Calculated properties

HSE06 predicts that CaBe2Ge2-type SrPt2As2 has a computed band gap of 0.0 eV. In the lab, it shows a band gap of 0 eV (CaBe2Ge2 type, a metal, no gap).

HSE06 gives CsMgBeCl5 [P1] a computed band gap of 6.7 eV.

HSE06 gives HgPb3S3Se [R3m] a computed band gap of 1.0 eV.

PBEsol gives Nb3O5 [P1] (remark: doubtful: the gap is so narrow that the bands may be crossed or inverted) a computed band gap of 0.0 eV.

HSE03 gives chromium diphosphide (CrP2) [C2/m] a computed band gap of 0.0 eV.

HSEsol predicts that wurtzite-stannite copper cadmium germanium sulfide [Pmn21] has a computed band gap of 1.7 eV. In the lab, Cu2CdGeS4 (Pmn21) shows a band gap of 2.05 eV (orthorhombic).

LDA gives WC-type hafnium monosulfide [P-6m2] ((11-20) biaxial strain, ε∥ = +2.4%, ε⊥ = 0) a computed band gap of 0.0 eV.

HSE06 predicts that a random solid solution of Ni0.25Mg0.75O [Fm-3m] has a computed band gap of 5.2 eV.